Computed values

Ca2Pd3Al9 [C2/c] | r2SCAN | nearest neighbours (Pd–Al): 2.57 Å | nearest neighbours (Ca–Al): 3.04 Å
NiLaSb [P63mc, No. 186] | r2SCAN | nearest neighbours (Ni–Sb): 2.54 Å | nearest neighbours (La–Ni): 3.27 Å
InPdZr2 [P4/mmm, No. 123] | r2SCAN | nearest neighbours (Zr–Pd): 2.90 Å | nearest neighbours (In–In): 3.12 Å
GaIrRhSc [F-43m, No. 216] | r2SCAN | nearest neighbours (Rh–Ga): 2.69 Å | nearest neighbours (Sc–Ir): 2.69 Å
La5Au2In [I4/mcm] | r2SCAN | nearest neighbours (La–Au): 3.20 Å | nearest neighbours (La–In): 3.50 Å
WK3F8 [Cmc21, No. 36] | r2SCAN+U | nearest neighbours (W–F): 1.95 Å | nearest neighbours (K–F): 2.63 Å
Fe5Te6O18Cl2 [P1, No. 1] | r2SCAN+U+rVV10 | nearest neighbours (Te–O): 1.88 Å | nearest neighbours (Fe–O): 1.94 Å | nearest neighbours (Te–Cl): 2.94 Å
Rb2PmSmTe4 [P2/m] | r2SCAN+rVV10 | nearest neighbours (Sm–Te): 3.15 Å | nearest neighbours (Pm–Te): 3.17 Å | nearest neighbours (Rb–Te): 3.62 Å
Y2CoIn [P4/mmm] | r2SCAN | nearest neighbours (Y–Co): 2.98 Å | nearest neighbours (Y–In): 3.26 Å
Chevrel-phase Mo3MgSe4 [P-1, No. 2] | r2SCAN | nearest neighbours (Mg–Se): 2.54 Å | nearest neighbours (Mo–Se): 2.56 Å | nearest neighbours (Mo–Mo): 2.59 Å
La2YIn [P4/mmm] | r2SCAN | nearest neighbours (La–La): 3.46 Å | nearest neighbours (Y–In): 3.46 Å
BiCuMg14 [P-6m2, No. 187] | r2SCAN | nearest neighbours (Mg–Cu): 3.01 Å | nearest neighbours (Mg–Mg): 3.03 Å | nearest neighbours (Mg–Bi): 3.15 Å
Ru3NiP2 [Pmc21, No. 26] | r2SCAN | nearest neighbours (Ru–P): 2.24 Å | nearest neighbours (Ni–P): 2.28 Å
dimethyltellurium diiodide (C2H6TeI2) [C2/c, No. 15] | r2SCAN+rVV10 | nearest neighbours (C–H): 1.09 Å | nearest neighbours (C–Te): 2.13 Å | nearest neighbours (Te–I): 2.94 Å
Pd6InBi [P4/mmm] | r2SCAN | nearest neighbours (Pd–In): 2.83 Å | nearest neighbours (Pd–Pd): 2.83 Å | nearest neighbours (Pd–Bi): 2.86 Å
Li2TlReCl8 [P-1] | r2SCAN+rVV10 | nearest neighbours (Li–Cl): 2.33 Å | nearest neighbours (Re–Cl): 2.33 Å | nearest neighbours (Tl–Cl): 2.78 Å